Computed values

PBEsol+DMFT gives PtCo3B2 in Fmm2 an electronic specific-heat coefficient γ of 43.518 mJ/(mol K²).
PBEsol+DMFT gives Ni<sub>2</sub>RuV<sub>2</sub>Si<sub>4</sub> in P3m1, #156 an electronic specific-heat coefficient γ of 34.839 mJ/(mol K²).
PBEsol+DMFT gives Ni3InSnS2 in R-3m (+0.75% biaxial strain in the (0001) plane) an electronic specific-heat coefficient γ of 7.567 mJ/(mol K²).
PBEsol+DMFT predicts that LaTi2Ir3 in P4/mmm has an electronic specific-heat coefficient γ of 3.972 mJ/(mol K²).
PBEsol+DMFT predicts that Ru3Co2Ga5 in R-3m (on the lattice of Ru3Co2Al5) has an electronic specific-heat coefficient γ of 12.86 mJ/(mol K²).
PBEsol+DMFT gives NiCoPt<sub>2</sub>Pd in P4mm, #99 an electronic specific-heat coefficient γ of 56.80 mJ/(mol K²).
PBEsol+DMFT gives a (11-20)-oriented Al<sub>6</sub>Ni<sub>3</sub>Pt surface in P3m1, #156 (4.1 Å film) an electronic specific-heat coefficient γ of 18.88 mJ/(mol K²).
PBEsol+DMFT gives FeLa<sub>2</sub>MgSe<sub>3</sub>S<sub>3</sub> in R3, #146 an electronic specific-heat coefficient γ of 69.84 mJ/(mol K²).
PBEsol+DMFT predicts that Ga<sub>2</sub>Ti<sub>2</sub>Fe in P4/mbm, #127 (-1.5% biaxial strain in the (001) plane) has an electronic specific-heat coefficient γ of 19.910 mJ/(mol K²).
PBEsol+DMFT predicts that Ni<sub>3</sub>Mn<sub>2</sub> in R-3m, #166 has an electronic specific-heat coefficient γ of 41.245 mJ/(mol K²).
PBEsol+DMFT predicts that Mo3AsP2 in R32 has an electronic specific-heat coefficient γ of 6.912 mJ/(mol K²).
PBEsol+DMFT gives AlMn<sub>2</sub>V in Fm-3m, #225 an electronic specific-heat coefficient γ of 38.100 mJ/(mol K²).
PBEsol+DMFT predicts that Pd2CuZn in P-1 has an electronic specific-heat coefficient γ of 2.988 mJ/(mol K²).
PBEsol+DMFT predicts that CuPt<sub>4</sub>CoRu<sub>2</sub> in P4/mmm, #123 (-1.5% biaxial strain in the (001) plane) has an electronic specific-heat coefficient γ of 76.016 mJ/(mol K²).
PBEsol+DMFT predicts that a (111)-oriented Co<sub>8</sub>N surface in Fm-3m, #225 (12.3 Å film) has an electronic specific-heat coefficient γ of 180.72 mJ/(mol K²).
PBEsol+DMFT gives WNb<sub>2</sub>TaO<sub>6</sub> in R3, #146 an electronic specific-heat coefficient γ of 16.30 mJ/(mol K²).